Computed values

Q: What does r2SCAN give for MnFeAl in Pnma, No. 62?
A: The per-atom electron population of the occupied Mn(3d) states is 5.7, the centroid of the occupied Mn 3d PDOS (E_F = 0) is -2.43 eV, the per-atom electron population of the occupied Fe(3d) states is 6.9, the centroid of the occupied Fe 3d PDOS (E_F = 0) is -2.20 eV, the per-atom electron population of the occupied Al(3p) states is 2.6 and the centroid of the occupied Al 3p PDOS (E_F = 0) is -3.51 eV.

Task: estimate the r2SCAN result for Nb₂Pt₉Ga in P4/mmm, No. 123.
Answer: per-atom electron population of the occupied Nb(4d) states 4.0, centroid of the occupied Nb 4d PDOS (E_F = 0) -4.37 eV, per-atom electron population of the occupied Pt(5d) states 8.9, centroid of the occupied Pt 5d PDOS (E_F = 0) -4.26 eV, per-atom electron population of the occupied Ga(4s) states 1.3 and centroid of the occupied Ga 4s PDOS (E_F = 0) -7.57 eV

Task: estimate the r2SCAN+U result for MnAl2Sb2(PO4)6 in R-3.
Answer: per-atom electron population of the occupied Sb(5p) states 1.1, centre of gravity of the occupied Sb 5p states with respect to the top of the valence band -7.11 eV, per-atom electron population of the occupied P(3p) states 1.1, centre of gravity of the occupied P 3p states with respect to the top of the valence band -5.52 eV, per-atom electron population of the occupied O(2p) states 5.1 and centre of gravity of the occupied O 2p states with respect to the top of the valence band -3.17 eV

Q: What does r2SCAN give for Sc₃Zr₃IrTe₂ in P6̄2m, No. 189?
A: The per-atom electron population of the occupied Te(5s) states is 1.6, the centroid of the occupied Te 5s PDOS (E_F = 0) is -13.14 eV, the per-atom electron population of the occupied Te(5p) states is 4.3 and the centroid of the occupied Te 5p PDOS (E_F = 0) is -5.07 eV.

Task: estimate the r2SCAN result for Sr3Ag3Au8 in Immm.
Answer: per-atom electron population of the occupied Ag(4d) states 9.9, centroid of the occupied Ag 4d PDOS (E_F = 0) -4.68 eV, per-atom electron population of the occupied Au(5d) states 9.8 and centroid of the occupied Au 5d PDOS (E_F = 0) -4.27 eV

Q: What does r2SCAN give for bismuth arsenate in Pmn2₁, No. 31?
A: The per-atom electron population of the occupied Bi(6s) states is 1.9, the centre of gravity of the occupied Bi 6s states with respect to the top of the valence band is -8.18 eV, the per-atom electron population of the occupied Bi(6p) states is 1.2, the centre of gravity of the occupied Bi 6p states with respect to the top of the valence band is -4.03 eV, the per-atom electron population of the occupied As(4s) states is 0.5 and the centre of gravity of the occupied As 4s states with respect to the top of the valence band is -8.58 eV.

Q: What does r2SCAN give for ThCoC₂ in Amm2, No. 38?
A: The per-atom electron population of the occupied Th(6d) states is 2.4, the centroid of the occupied Th 6d PDOS (E_F = 0) is -3.87 eV, the per-atom electron population of the occupied Th(5f) states is 0.6, the centroid of the occupied Th 5f PDOS (E_F = 0) is -2.55 eV, the per-atom electron population of the occupied Co(3d) states is 7.7 and the centroid of the occupied Co 3d PDOS (E_F = 0) is -2.17 eV.

Task: estimate the r2SCAN+U result for KV(SO4)2 in R-3.
Answer: per-atom electron population of the occupied K(3p) states 6.0, centre of gravity of the occupied K 3p states with respect to the top of the valence band -12.05 eV, per-atom electron population of the occupied V(3d) states 3.0, centre of gravity of the occupied V 3d states with respect to the top of the valence band -2.14 eV, per-atom electron population of the occupied S(3p) states 1.2 and centre of gravity of the occupied S 3p states with respect to the top of the valence band -7.45 eV

Q: What does r2SCAN give for Cs2SrP2O6 in R-3m?
A: The per-atom electron population of the occupied Cs(5p) states is 5.9, the centre of gravity of the occupied Cs 5p states with respect to the top of the valence band is -6.83 eV, the per-atom electron population of the occupied P(3p) states is 1.5, the centre of gravity of the occupied P 3p states with respect to the top of the valence band is -5.10 eV, the per-atom electron population of the occupied O(2p) states is 5.1 and the centre of gravity of the occupied O 2p states with respect to the top of the valence band is -2.69 eV.

Task: estimate the r2SCAN result for TaNb14Al in P4/mmm.
Answer: per-atom electron population of the occupied Ta(5d) states 3.9, centroid of the occupied Ta 5d PDOS (E_F = 0) -1.75 eV, per-atom electron population of the occupied Nb(4d) states 4.2, centroid of the occupied Nb 4d PDOS (E_F = 0) -1.73 eV, per-atom electron population of the occupied Al(3p) states 2.3 and centroid of the occupied Al 3p PDOS (E_F = 0) -2.55 eV

Q: What does r2SCAN+U give for Rb₂PbPuBr₈ in P2/m, No. 10?
A: The per-atom electron population of the occupied Pu(5f) states is 4.9, the centre of gravity of the occupied Pu 5f states with respect to the top of the valence band is -2.43 eV, the per-atom electron population of the occupied Br(4p) states is 5.4 and the centre of gravity of the occupied Br 4p states with respect to the top of the valence band is -1.58 eV.

Q: What does r2SCAN give for Sc₆Ni₂Sb in Immm, No. 71?
A: The per-atom electron population of the occupied Sc(3d) states is 1.9, the centroid of the occupied Sc 3d PDOS (E_F = 0) is -1.57 eV, the per-atom electron population of the occupied Ni(3d) states is 8.8, the centroid of the occupied Ni 3d PDOS (E_F = 0) is -2.39 eV, the per-atom electron population of the occupied Sb(5s) states is 1.6 and the centroid of the occupied Sb 5s PDOS (E_F = 0) is -10.42 eV.

Task: estimate the r2SCAN result for Am2Pd3AuSi4 in P-4m2.
Answer: per-atom electron population of the occupied Am(6d) states 2.2, centroid of the occupied Am 6d PDOS (E_F = 0) -3.43 eV, per-atom electron population of the occupied Am(5f) states 6.6, centroid of the occupied Am 5f PDOS (E_F = 0) -0.57 eV, per-atom electron population of the occupied Pd(4d) states 9.2 and centroid of the occupied Pd 4d PDOS (E_F = 0) -3.70 eV

Task: estimate the r2SCAN result for Zr₅Fe₄Pd in P4/mmm, No. 123.
Answer: per-atom electron population of the occupied Zr(4d) states 3.1, centroid of the occupied Zr 4d PDOS (E_F = 0) -2.14 eV, per-atom electron population of the occupied Fe(3d) states 6.8, centroid of the occupied Fe 3d PDOS (E_F = 0) -1.84 eV, per-atom electron population of the occupied Pd(4d) states 9.2 and centroid of the occupied Pd 4d PDOS (E_F = 0) -3.82 eV

Task: estimate the r2SCAN result for LiCmOSe in P4/nmm, No. 129.
Answer: Cm 6d PDOS per atom integrated over occupied states 1.4, occupied Cm 6d band center relative to the VBM -3.01 eV, Cm 5f PDOS per atom integrated over occupied states 7.1, occupied Cm 5f band center relative to the VBM -1.38 eV, per-atom electron population of the occupied O(2p) states 4.8 and centre of gravity of the occupied O 2p states with respect to the top of the valence band -2.93 eV

Q: What does r2SCAN give for praseodymium stannate in Fd3̄m, No. 227?
A: The per-atom electron population of the occupied Pr(5d) states is 1.2, the centre of gravity of the occupied Pr 5d states with respect to the top of the valence band is -2.20 eV, the per-atom electron population of the occupied Sn(5s) states is 0.7, the centre of gravity of the occupied Sn 5s states with respect to the top of the valence band is -5.92 eV, the per-atom electron population of the occupied Sn(5p) states is 0.9 and the centre of gravity of the occupied Sn 5p states with respect to the top of the valence band is -3.30 eV.

Q: What does r2SCAN give for CrMnCoGe in F4̄3m, No. 216?
A: The per-atom electron population of the occupied Ge(4s) states is 1.4, the centroid of the occupied Ge 4s PDOS (E_F = 0) is -10.09 eV, the per-atom electron population of the occupied Ge(4p) states is 3.3 and the centroid of the occupied Ge 4p PDOS (E_F = 0) is -4.59 eV.

Task: estimate the r2SCAN result for Cs₂Pa₃NpO₁₂ in R3̄m, No. 166.
Answer: per-atom electron population of the occupied Cs(5p) states 6.0, centre of gravity of the occupied Cs 5p states with respect to the top of the valence band -6.97 eV, per-atom electron population of the occupied Pa(6d) states 1.6, centre of gravity of the occupied Pa 6d states with respect to the top of the valence band -2.84 eV, per-atom electron population of the occupied Pa(5f) states 1.5 and centre of gravity of the occupied Pa 5f states with respect to the top of the valence band -1.57 eV

Task: estimate the r2SCAN+rVV10 result for C₁₂H₃₂CaO₁₉ in C2, No. 5.
Answer: per-atom electron population of the occupied H(1s) states 0.5, centre of gravity of the occupied H 1s states with respect to the top of the valence band -5.81 eV, per-atom electron population of the occupied C(2p) states 2.5, centre of gravity of the occupied C 2p states with respect to the top of the valence band -5.18 eV, per-atom electron population of the occupied O(2p) states 4.8 and centre of gravity of the occupied O 2p states with respect to the top of the valence band -3.52 eV

Task: estimate the r2SCAN result for Y₄Au₃In in P4/mmm, No. 123.
Answer: per-atom electron population of the occupied Y(4d) states 2.1, centroid of the occupied Y 4d PDOS (E_F = 0) -2.53 eV, per-atom electron population of the occupied Au(5d) states 9.6, centroid of the occupied Au 5d PDOS (E_F = 0) -4.98 eV, per-atom electron population of the occupied In(5s) states 1.2 and centroid of the occupied In 5s PDOS (E_F = 0) -5.93 eV

Task: estimate the r2SCAN+U+rVV10 result for C₂H₇MnO₈P in P2₁/c, No. 14.
Answer: per-atom electron population of the occupied Mn(3d) states 5.2, centre of gravity of the occupied Mn 3d states with respect to the top of the valence band -1.93 eV, per-atom electron population of the occupied H(1s) states 0.4, centre of gravity of the occupied H 1s states with respect to the top of the valence band -7.94 eV, per-atom electron population of the occupied C(2p) states 2.2 and centre of gravity of the occupied C 2p states with respect to the top of the valence band -6.53 eV

Q: What does r2SCAN give for UTc₂Cu in P4/mmm, No. 123?
A: The per-atom electron population of the occupied U(6d) states is 3.4, the centroid of the occupied U 6d PDOS (E_F = 0) is -3.11 eV, the per-atom electron population of the occupied U(5f) states is 2.9, the centroid of the occupied U 5f PDOS (E_F = 0) is -1.36 eV, the per-atom electron population of the occupied Tc(4d) states is 6.0 and the centroid of the occupied Tc 4d PDOS (E_F = 0) is -2.31 eV.

Q: What does r2SCAN+rVV10 give for Ba₂HTeF in I4̄m2, No. 119?
A: The per-atom electron population of the occupied Te(5p) states is 5.3, the centre of gravity of the occupied Te 5p states with respect to the top of the valence band is -0.89 eV, the per-atom electron population of the occupied F(2p) states is 5.7 and the centre of gravity of the occupied F 2p states with respect to the top of the valence band is -5.00 eV.

Q: What does r2SCAN+rVV10 give for CsTl2MgCl5 in Immm?
A: The per-atom electron population of the occupied Cs(5p) states is 6.0, the centre of gravity of the occupied Cs 5p states with respect to the top of the valence band is -6.71 eV, the per-atom electron population of the occupied Tl(6s) states is 2.0, the centre of gravity of the occupied Tl 6s states with respect to the top of the valence band is -3.13 eV, the per-atom electron population of the occupied Tl(6p) states is 0.7 and the per-atom electron population of the occupied Cl(3p) states is 5.6.

Q: What does r2SCAN+rVV10 give for GdSiI in P-3m1?
A: The per-atom electron population of the occupied Gd(5d) states is 2.2, the per-atom electron population of the occupied Gd(4f) states is 7.1, the centroid of the occupied Gd 4f PDOS (E_F = 0) is -5.63 eV, the per-atom electron population of the occupied Si(3p) states is 2.9, the per-atom electron population of the occupied I(5p) states is 5.2 and the centroid of the occupied I 5p PDOS (E_F = 0) is -3.87 eV.

Task: estimate the r2SCAN result for NdRh3Si2 in Imma.
Answer: per-atom electron population of the occupied Nd(5d) states 2.1, centroid of the occupied Nd 5d PDOS (E_F = 0) -2.91 eV, per-atom electron population of the occupied Rh(4d) states 8.4, centroid of the occupied Rh 4d PDOS (E_F = 0) -3.07 eV, per-atom electron population of the occupied Si(3p) states 2.7 and centroid of the occupied Si 3p PDOS (E_F = 0) -4.19 eV

Q: What does r2SCAN+rVV10 give for FrK₂Ag₃As₂ in R3̄m, No. 166?
A: The per-atom electron population of the occupied As(4p) states is 4.4 and the centre of gravity of the occupied As 4p states with respect to the top of the valence band is -1.43 eV.

Q: What does r2SCAN give for Bi(TeO₃)F in Pca2₁, No. 29?
A: The per-atom electron population of the occupied Te(5p) states is 1.9, the centre of gravity of the occupied Te 5p states with respect to the top of the valence band is -4.08 eV, the per-atom electron population of the occupied O(2p) states is 5.0, the centre of gravity of the occupied O 2p states with respect to the top of the valence band is -2.63 eV, the per-atom electron population of the occupied F(2p) states is 5.7 and the centre of gravity of the occupied F 2p states with respect to the top of the valence band is -3.16 eV.

Task: estimate the r2SCAN+rVV10 result for C24H42As2Br2Pd in P-1.
Answer: per-atom electron population of the occupied H(1s) states 0.6, centre of gravity of the occupied H 1s states with respect to the top of the valence band -4.97 eV, per-atom electron population of the occupied Br(4p) states 5.5 and centre of gravity of the occupied Br 4p states with respect to the top of the valence band -1.53 eV

Task: estimate the r2SCAN+U result for cesium iron pyrophosphate in P2₁/c, No. 14.
Answer: per-atom electron population of the occupied O(2p) states 5.1 and centre of gravity of the occupied O 2p states with respect to the top of the valence band -2.85 eV

Q: What does r2SCAN give for Y₄PtSe₂S in P2/m, No. 10?
A: The per-atom electron population of the occupied Y(4d) states is 2.1, the centroid of the occupied Y 4d PDOS (E_F = 0) is -3.22 eV, the per-atom electron population of the occupied Pt(5d) states is 8.9, the centroid of the occupied Pt 5d PDOS (E_F = 0) is -3.74 eV, the per-atom electron population of the occupied Se(4p) states is 4.7 and the centroid of the occupied Se 4p PDOS (E_F = 0) is -4.60 eV.

Q: What does r2SCAN give for Ti₆Nb₂Bi in P2₁/m, No. 11?
A: The per-atom electron population of the occupied Ti(3d) states is 2.9, the centroid of the occupied Ti 3d PDOS (E_F = 0) is -1.17 eV, the per-atom electron population of the occupied Nb(4d) states is 4.5, the centroid of the occupied Nb 4d PDOS (E_F = 0) is -1.58 eV, the per-atom electron population of the occupied Bi(6s) states is 1.6 and the centroid of the occupied Bi 6s PDOS (E_F = 0) is -12.02 eV.